Calculated properties

Au2 Ti1 [I4/mmm] by r2SCAN → lattice constant a 3.433 Å, lattice parameter c 8.586 Å, calculated density 14.50 g/cm³, nearest-neighbor distance averaged over all atoms 2.808 Å, min. Au–1NN distance 2.808 Å, maximum first-shell bond length around gold 2.882 Å; vs experiment: a = 3.419 Å
Fe3 Ni2 [Immm] by r2SCAN (remark: doubtful: it relaxed to a cell whose proportions differ from the given one's by over 8%) → average volume per atom 11.4 Å³ per atom
As1 Cu1 Pd6 [I4/mmm] by r2SCAN → ρ × λ (worst axis) 18.0 ×10⁻¹⁶ Ω m²
Ba3 Ga2 Si1 Sn1 [Imm2] by r2SCAN → interband contribution to ε2 at 3 eV 13, interband contribution to ε2 at 5 eV 6.2